DFT results

Task: estimate the r²SCAN result for Sc$_{6}$SnS$_{3}$ [P2$_{1}$/m, no. 11].
Answer: formation enthalpy -1.4 eV/atom

Q: What does r²SCAN give for MgHfTi [Cmcm]?
A: The formation enthalpy is 0.1 eV/atom.

Task: estimate the GGA-PBE result for phosphorus pentaselenide [P2$_{1}$/c, no. 14].
Answer: formation enthalpy 0.0 eV/atom

Task: estimate the r²SCAN result for Fe$_{4}$CoAl$_{5}$ [P4/mmm, no. 123].
Answer: formation enthalpy -0.3 eV/atom